- rhombohedral NbWPtAl3 [R3m]: vdW-DF3-opt2 unit-cell volume (hexagonal axes) 272.1 Å³, number of formula units Z 3, volume per atom 15.12 Å³
- monoclinic AgAlV3O8 [Cm]: PBE+U unit cell volume (26 atoms) 286.5 Å³
- tetragonal CeRh2P2 [P4/nmm]: GGA-PBEsol cell volume V (Z = 2) 158.9 Å³
- tetragonal W2Mn3CoGa2 [I4mm]: GGA-PBEsol volume of the unit cell (Z = 2) 198.6 Å³